DFT results

tetragonal Ga4Sr [I4/mmm, #139] | DFT-PBE | volume of the unit cell (10 atoms) 221.5 Å³ | volume per atom 22.15 Å³
tetragonal Ge2HfTa2 [P4/mbm, #127] | DFT (r2SCAN) | volume of the unit cell (Z = 2) 170.8 Å³ | volume per atom 17.08 Å³
SnGe2O6 [C2/c] | SevenNet-0 (machine-learned potential) | volume of the unit cell (Z = 4) 496.6 Å³
tetragonal Al2Ir2Nb3PtSb [I-4m2, #119] | r²SCANh | volume of the unit cell (Z = 2) 336.1 Å³
RuCu2Co2 [I4/mmm] | DFT-PBEsol | volume of the unit cell 114.9 Å³ | number of atoms in the cell 10
Cs6SF4 [Cmcm] | r²SCAN+rVV10 | volume of the unit cell 1316 Å³ | number of atoms in the cell 44
K4H3Cl [Pm-3m] | DFT-PBEsol | volume of the unit cell (Z = 1) 202.1 Å³ | volume per atom 25.26 Å³
tetragonal CaMgN4Ta2 [I-4m2, #119] | DFT-PBE | volume of the unit cell (16 atoms) 179.0 Å³
rhombohedral BiO6RuSc2 [R3, #146] | SevenNet-0 (machine-learned potential) | volume of the unit cell (hexagonal axes) 381.4 Å³ | number of atoms in the cell 30
orthorhombic RhSb2Sr3 [Pnma, #62] | r²SCAN+rVV10 | volume of the unit cell 748.1 Å³ | number of atoms in the cell 24
SiZr2TiO8 [I-4] | SevenNet-0 (machine-learned potential) | volume of the unit cell 254.3 Å³ | number of formula units Z 2
monoclinic Mo2O9Zn3 [P21/m, #11] | DFT (r2SCAN) | volume of the unit cell 409.6 Å³ | number of formula units Z 2 | volume per atom 14.63 Å³
Ir2Co8NiRh [C2] | DFT-PBEsol | volume of the unit cell 273.4 Å³ | number of formula units Z 2
rhombohedral CCo5Fe3 [R3m, #160] | DFT (r2SCAN) | volume of the unit cell (hexagonal axes) 288.4 Å³ | number of formula units Z 3 | volume per atom 10.68 Å³
rhombohedral thorium nitride chloride (ThNCl) [R-3m, #166] | r²SCAN+rVV10 | volume of the unit cell (hexagonal axes, Z = 6) 396.2 Å³
hexagonal Co9Ga6NdTm2 [P6/mmm, #191] | DFT-PBE | volume of the unit cell 267.7 Å³ | number of atoms in the cell 18 | volume per atom 14.87 Å³
tetragonal CuIr2Sc3 [P4/mmm, #123] | LAK | volume of the unit cell 104.4 Å³ | number of formula units Z 1 | volume per atom 17.39 Å³
Ni4PtGe [P-6m2] | MACE-MPA-0 (machine-learned potential) | volume of the unit cell (Z = 1) 74.66 Å³
triclinic lutetium hafnate (Lu2Hf2O7) [P1, #1] | DFT (r2SCAN) | volume of the unit cell (22 atoms) 272.8 Å³ | volume per atom 12.40 Å³
monoclinic CaNaNi2O4 [P2/m, #10] | DFT (r2SCAN) | volume of the unit cell 83.12 Å³ | number of formula units Z 1 | volume per atom 10.39 Å³
hexagonal CsSb4SnV3 [P6/mmm, #191] | r²SCAN+rVV10 | volume of the unit cell (9 atoms) 241.7 Å³ | volume per atom 26.86 Å³
orthorhombic Ag2Al3Cu [Cmmm, #65] | DFT-PBEsol | volume of the unit cell 182.3 Å³ | number of formula units Z 2
orthorhombic CaGaNO [Pca21, #29] | MACE-MPA-0 (machine-learned potential) | volume of the unit cell 231.1 Å³ | number of formula units Z 4
tetragonal I5K2Mn [I4mm, #107] | r²SCAN+U+rVV10 | volume of the unit cell 667.0 Å³ | number of atoms in the cell 16
Cm4NiRh3 [Pmm2] | DFT (r2SCAN) | volume of the unit cell 170.7 Å³ | number of atoms in the cell 8
orthorhombic B2Be3O10Si2 [Pbcn, #60] | DFT (r2SCAN) | volume of the unit cell 618.1 Å³ | number of atoms in the cell 68
cubic Co2MnTa [Fm-3m, #225] | r²SCAN+rVV10 | volume of the unit cell (Z = 4) 208.6 Å³ | volume per atom 13.04 Å³
CsSnF3 [Pm-3m] | SevenNet-0 (machine-learned potential) | volume of the unit cell 110.6 Å³ | number of formula units Z 1 | volume per atom 22.12 Å³
rhombohedral zirconium(I) chloride (ZrCl) [R-3m, #166] | DFT (LDA) | volume of the unit cell (hexagonal axes) 256.1 Å³ | number of atoms in the cell 12
rhombohedral lithium orthotellurate (Li6TeO6) [R-3, #148] | DFT (r2SCAN) | volume of the unit cell (hexagonal axes, 39 atoms) 375.3 Å³ | volume per atom 9.622 Å³
normal spinel magnesium aluminium oxide | MACE-MPA-0 (machine-learned potential) | volume of the unit cell (Z = 8) 543.2 Å³
trigonal Al2Ge2O5 [P-3m1, #164] | DFT (LDA) | volume of the unit cell (9 atoms) 96.31 Å³